According to r2SCAN+rVV10, Cs3Ta2Ni3S8 (space group C2) has a volume of the unit cell (32 atoms) of 843.8 Å³. According to r2SCAN meta-GGA, Li2Th(CN2)3 (space group P6322) has a volume of the unit cell (24 atoms) of 310.1 Å³. At the DFT (PBEsol) level, CSi3 (space group P-4m2) shows a volume of the unit cell of 58.31 Å³, a number of formula units Z of 1 and a volume per atom of 14.58 Å³. At the r2SCAN meta-GGA level, Mn2Al (space group Fmmm) (remark: doubtful: a missing or small moment may come from starting with too little spin, or none) shows a volume of the unit cell (Z = 4) of 135.5 Å³. At the r2SCAN meta-GGA level, Zn5Fe5GaGeS16 (space group P1) shows a volume of the unit cell (Z = 1) of 584.6 Å³ and a volume per atom of 20.88 Å³. According to SCAN, CaPbTe2 (space group Cmmm) has a volume of the unit cell of 267.7 Å³ and a number of atoms in the cell of 8. According to SG4, AlW8 (space group I4/mmm) has a volume of the unit cell of 281.1 Å³ and a number of atoms in the cell of 18. According to r2SCAN+rVV10, Mg3V2O8 (space group C2/m) has a volume of the unit cell of 306.5 Å³ and a number of formula units Z of 2. According to r2SCANh, Y8MnTi4Sn3O28 (space group P2/m) has a volume of the unit cell (44 atoms) of 524.5 Å³. At the r2SCAN+D3(BJ)-ATM level, Ba2BiNbO6 (space group C2/m) shows a volume of the unit cell of 313.2 Å³ and a number of formula units Z of 2. According to rev-vdW-DF2, Ta2MoS2Se4 (space group P3m1) has a volume of the unit cell (Z = 1) of 191.1 Å³. At the r2SCAN meta-GGA level, InGa3PBi3 (space group Pmm2) shows a volume of the unit cell (Z = 1) of 241.6 Å³. According to r2SCAN+SOC, Rb4KH5 (space group R-3m) has a volume of the unit cell (hexagonal axes) of 784.1 Å³ and a number of formula units Z of 3. According to SevenNet-l3i5 (machine-learned potential), OsFe2Pt (space group P4/mmm) (remark: doubtful: it relaxed to a cell whose proportions differ from the given one's by over 8%) has a volume of the unit cell of 53.71 Å³ and a number of formula units Z of 1. According to r2SCAN meta-GGA, TiCr2Ni9 (space group P4/mmm) has a volume of the unit cell (12 atoms) of 133.6 Å³. At the MACE-MPA-0 (machine-learned potential) level, Cs3KAuCl3 (space group P4/mmm) shows a volume of the unit cell of 339.2 Å³, a number of formula units Z of 1 and a volume per atom of 42.40 Å³. At the r2SCAN meta-GGA level, ScPtCuAl (space group F-43m) shows a volume of the unit cell (16 atoms) of 245.9 Å³ and a volume per atom of 15.37 Å³. According to r2SCAN meta-GGA, CaPt4Ag (space group F-43m) has a volume of the unit cell (24 atoms) of 427.7 Å³. According to PET-OMat-S (machine-learned potential), PtCu (space group Cmcm) has a volume of the unit cell (Z = 4) of 110.7 Å³. According to PET-OMAD-S (machine-learned potential), Cu3Si (space group Pm-3m) has a volume of the unit cell of 46.16 Å³ and a number of formula units Z of 1. According to DFT (PBE), PtNi4Si5 (space group P4/mmm) has a volume of the unit cell of 121.0 Å³ and a number of formula units Z of 1. According to MS2, ZrTiN2 (space group P4/mmm) has a volume of the unit cell of 43.48 Å³, a number of formula units Z of 1 and a volume per atom of 10.87 Å³. According to r2SCAN meta-GGA, Ba3Fe3O7 (space group C2/c) has a volume of the unit cell of 786.8 Å³, a number of atoms in the cell of 52 and a volume per atom of 15.13 Å³. According to DFT (PBEsol), TaW2Mo2C5 (space group P-6m2) has a volume of the unit cell (Z = 2) of 208.4 Å³.